r²SCAN gives rhombohedral sodium cadmium protactinium oxide (Na4Cd3PaO8) [R-3m, rhombohedral] a magnetic moment on the cadmium atom of 0.04 μ_B. r²SCAN gives Ta6MnIn [Pm-3] a magnetic moment on the tantalum atom of -0.21 μ_B and a magnetic moment on the manganese atom of 3.22 μ_B. r²SCAN predicts that trigonal potassium plutonium vanadium oxide (K3PuV2O8) [P-3m1, trigonal] has a magnetic moment on the plutonium atom of 4.25 μ_B and a magnetic moment on the vanadium atom of 0.07 μ_B. r²SCAN+U gives triclinic copper molybdenum fluoride (CuMoF6) [P-1, triclinic] a magnetic moment on the copper atom of -0.75 μ_B and a magnetic moment on the molybdenum atom of 1.05 μ_B. r²SCAN predicts that tetragonal yttrium scandium zirconium antimonide (YSc2ZrSb2) [I4mm, tetragonal] has a magnetic moment on the yttrium atom of 0.04 μ_B, a magnetic moment on the scandium atom of 0.43 μ_B and a magnetic moment on the zirconium atom of 0.11 μ_B. r²SCAN gives orthorhombic cesium osmium tantalum oxide (CsOsTaO6) [Imma, orthorhombic] a magnetic moment on the osmium atom of 0.85 μ_B. r²SCAN gives tetragonal intermetallic V2CrPt9 [P4/mmm, tetragonal] a magnetic moment on the vanadium atom of 1.50 μ_B and a magnetic moment on the chromium atom of 3.29 μ_B. r²SCAN gives rhombohedral scandium americium oxide (ScAm6O12) [R-3, rhombohedral] a magnetic moment on the americium atom of 5.02 μ_B. r²SCAN gives tetragonal intermetallic WMo2Cr [P4/mmm, tetragonal] a magnetic moment on the tungsten atom of 0.16 μ_B, a magnetic moment on the molybdenum atom of -0.33 μ_B and a magnetic moment on the chromium atom of 0.84 μ_B. r²SCAN+U gives trigonal K3CeSb2O6 [P-3m1, trigonal] a magnetic moment on the cerium atom of 0.94 μ_B. r²SCAN predicts that W3Fe3N [Fd-3m] has a magnetic moment on the tungsten atom of 0.04 μ_B and a magnetic moment on the nitrogen atom of 0.03 μ_B. r²SCAN gives monoclinic RbEu(NH2)3 [C2/c, monoclinic] a magnetic moment on the europium atom of 6.69 μ_B.